With r2SCAN, we obtain for disilver sulfide (Ag₂S) in P2₁2₁2₁, No. 19 a density of 7.50 g/cm³. In the lab, Ag2S (α, monoclinic, P21/c) shows a density of 7.26 g/cm³ (X-ray).
With r2SCAN, we obtain for intermetallic Y₂ScAg in P4mm, No. 99 (lattice parameters set to Y₂ScZn values) a resistivity at 300 K of 91.0 μΩ cm.
With r²SCAN+rVV10, we obtain for amorphous Al76Ti24 oxide (remark: a learned potential made the glass) a harmonic heat capacity (500 K) of 0.951 J/(g K) and a harmonic heat capacity (600 K) of 0.999 J/(g K).
With r2SCAN, we obtain for intermetallic Zr₃TiPd₂ in P4mm, No. 99 an absorption of a small sphere in water (400 to 700 nm) of 14 μm²/μm³ and an absorption of a small sphere in water (700 to 1350 nm) of 3.6 μm²/μm³.
Calculations on yttrium rhodium arsenide (Y₃Rh₄As₄) in Immm, No. 71 with r2SCAN yield an interband ε2 (3 eV) of 14 and an interband ε2 (5 eV) of 8.5.
Calculations on La10S19 in P42/n with r2SCAN yield an electronic permittivity of 7.36, an ionic permittivity of 10.8, a refractive index of 2.71, a birefringence of 0.126, a reflectance below the gap of 0.213 and an electronic polarisability of 112 Å³ per formula unit.
Calculations on the (100) surface plane of K₂OsCOBr₅ in Pnma, No. 62 (terminated by O over Br, C and OsBr₂) with r²SCAN+rVV10 yield an outer atoms move out from slab middle (O) of 0.36 Å.
With r²SCAN+rVV10, we obtain for Sr₆Sn₂NF in Fm-3m, No. 225 a field gradient Vzz (F) of 0.00 ×10²¹ V/m².
With r2SCAN, we obtain for Pt5SiAs in P4/mmm a states at Fermi level with spin-orbit coupling of 0.55 per eV per atom.
With r2SCAN, we obtain for intermetallic Y₃NiSn₂ in Pnma, No. 62 a mean Bader charge (Y) of 1.57 e, a mean Bader charge (Ni) of -1.16 e and a mean Bader charge (Sn) of -1.77 e.
Calculations on intermetallic La₃Pd₃Au₂ in P-62m, No. 189 with r2SCAN yield an elastic constant (C11) of 125 GPa, an elastic constant (C12) of 76.1 GPa, an elastic constant (C13) of 65.0 GPa, an elastic constant (C33) of 130 GPa and an elastic constant (C44) of 31.5 GPa.
With r2SCAN, we obtain for Cs₂MgHF₃ in Immm, No. 71 a formation energy of -2.57 eV/atom.
Calculations on the (101) surface of CuZn2InSe4 in I-42m with r2SCAN yield a surface energy of 0.49 J/m2.
With HSE06+SOC, we obtain for electrons in MoAl3 in C2/m a Seebeck coefficient at 300 K (doping 1e+18 per cm³) of -153 μV/K, a Seebeck coefficient at 300 K (doping 1e+19 per cm³) of -159 μV/K and a Seebeck coefficient at 300 K (doping 1e+20 per cm³) of -49 μV/K.
With r2SCAN, we obtain for intermetallic ThAu₂ in P6/mmm, No. 191 a bulk modulus of 116 GPa.
Calculations on barium scandium cobalt phosphide (BaScCo₄P₄) in P4/mmm, No. 123 with r2SCAN yield an electrons per atom (filled shells, Ba 5p) of 6.0, a band centre from the Fermi level (filled shells, Ba 5p) of -13.72 eV, an electrons per atom (filled shells, Sc 3d) of 2.0, a band centre from the Fermi level (filled shells, Sc 3d) of -2.73 eV, an electrons per atom (filled shells, Co 3d) of 8.0 and a band centre from the Fermi level (filled shells, Co 3d) of -2.34 eV.